Simulation summary

1. HfTiP (space group Pnma): DFT-r2SCAN elongation of the equilibrium shape 1.02, flatness of the equilibrium shape 1.03, share of the equilibrium shape on its main form of face 32.8 %, mean surface energy of the equilibrium shape 2.09 J/m², formation energy of a 5 nm particle -0.953 eV per atom, sphericity of the equilibrium shape 0.96
2. O3PbSr (space group #74): r2SCAN+rVV10 elongation of the equilibrium shape 1.01, flatness of the equilibrium shape 1.087, share of the equilibrium shape on its main form of face 45 %, mean surface energy of the equilibrium shape 1.19 J/m², formation energy of a 5 nm particle -1.845 eV per atom, sphericity of the equilibrium shape 0.96
3. Lu6S3Se2 (space group #12): DFT-r2SCAN elongation of the equilibrium shape 1, flatness of the equilibrium shape 1, share of the equilibrium shape on its main form of face 66 %, mean surface energy of the equilibrium shape 0.64 J/m², formation energy of a 5 nm particle -1.619 eV per atom, sphericity of the equilibrium shape 0.81
4. Mg2ScO3 (space group Immm): DFT-r2SCAN (remark: with most of the surface rearranged) elongation of the equilibrium shape 1.29, flatness of the equilibrium shape 1.18, share of the equilibrium shape on its main form of face 36 %, mean surface energy of the equilibrium shape 0.401 J/m², formation energy of a 5 nm particle -2.837 eV per atom, sphericity of the equilibrium shape 0.87
5. Ba3WN4 (space group Pbca): DFT-r2SCAN elongation of the equilibrium shape 1.14, flatness of the equilibrium shape 1.153, share of the equilibrium shape on its main form of face 50 %, mean surface energy of the equilibrium shape 0.62 J/m², formation energy of a 5 nm particle -1.022 eV per atom, sphericity of the equilibrium shape 0.86
6. alpha-Ga2O3: DFT-r2SCAN (remark: with most of the surface rearranged) elongation of the equilibrium shape 1, flatness of the equilibrium shape 1.15, mean surface energy of the equilibrium shape 1.43 J/m², formation energy of a 5 nm particle -1.959 eV per atom, sphericity of the equilibrium shape 0.94
7. C8Hf7Ta (space group #225): DFT-r2SCAN elongation of the equilibrium shape 1, flatness of the equilibrium shape 1, share of the equilibrium shape on its main form of face 100 %, mean surface energy of the equilibrium shape 1.822 J/m², formation energy of a 5 nm particle -0.852 eV per atom, sphericity of the equilibrium shape 0.81
8. Hf4N4Ti (space group #87): DFT-r2SCAN elongation of the equilibrium shape 1, flatness of the equilibrium shape 1.06, share of the equilibrium shape on its main form of face 62 %, mean surface energy of the equilibrium shape 1.753 J/m², formation energy of a 5 nm particle -1.540 eV per atom